Crystal  Space group  Method  Remark  Result
ZnBeS2  P-4m2  r2SCAN  signs depend on the cell's orientation  nonlinear optical coefficient d31 -5.00 pm/V
BiGaO3  Cm  r2SCAN  signs depend on the cell's orientation  nonlinear optical coefficient d11 -8.49 pm/V; nonlinear optical coefficient d12 -8.31 pm/V; nonlinear optical coefficient d32 3.88 pm/V; nonlinear optical coefficient d33 2.04 pm/V; nonlinear optical coefficient d13 1.01 pm/V; nonlinear optical coefficient d31 0.41 pm/V
Bi2Se2S  R3m  r2SCAN  signs depend on the cell's orientation  nonlinear optical coefficient d22 98.8 pm/V; nonlinear optical coefficient d31 59.2 pm/V; nonlinear optical coefficient d33 36.5 pm/V
Mg3SeS2  Cc  r2SCAN  signs depend on the cell's orientation  nonlinear optical coefficient d33 -2.31 pm/V; nonlinear optical coefficient d11 1.59 pm/V; nonlinear optical coefficient d12 -1.57 pm/V; nonlinear optical coefficient d32 1.13 pm/V; nonlinear optical coefficient d31 1.12 pm/V; nonlinear optical coefficient d13 0.00 pm/V
NaNbS6  Cc  r2SCAN  signs depend on the cell's orientation  nonlinear optical coefficient d11 11.0 pm/V; nonlinear optical coefficient d32 -5.42 pm/V; nonlinear optical coefficient d33 -3.91 pm/V; nonlinear optical coefficient d13 3.59 pm/V; nonlinear optical coefficient d12 -3.00 pm/V; nonlinear optical coefficient d31 -0.53 pm/V
SrAgInF6  P4_2nm  r2SCAN  signs depend on the cell's orientation  nonlinear optical coefficient d31 -0.66 pm/V; nonlinear optical coefficient d33 0.08 pm/V
AgAuAl2Te4  I-42m  r2SCAN  signs depend on the cell's orientation  nonlinear optical coefficient d14 -57.7 pm/V
Ba2LaAlS5  Cmc2_1  r2SCAN  signs depend on the cell's orientation  nonlinear optical coefficient d32 3.99 pm/V; nonlinear optical coefficient d33 2.90 pm/V; nonlinear optical coefficient d31 -2.35 pm/V
BaGa2SiS6  P1  r2SCAN  signs depend on the cell's orientation  nonlinear optical coefficient d11 11.9 pm/V; nonlinear optical coefficient d23 -9.33 pm/V; nonlinear optical coefficient d33 7.78 pm/V; nonlinear optical coefficient d12 -7.17 pm/V; nonlinear optical coefficient d16 7.10 pm/V; nonlinear optical coefficient d22 6.56 pm/V
CBBF (CsBe2(BO3)F2)  R32  r2SCAN  signs depend on the cell's orientation  nonlinear optical coefficient d11 0.50 pm/V
InSn(BF4)F2  C2  r2SCAN  signs depend on the cell's orientation  nonlinear optical coefficient d22 -3.66 pm/V; nonlinear optical coefficient d16 -0.75 pm/V; nonlinear optical coefficient d14 -0.67 pm/V; nonlinear optical coefficient d23 -0.40 pm/V
MgCdSe2  I-42d  r2SCAN  signs depend on the cell's orientation  nonlinear optical coefficient d14 12.7 pm/V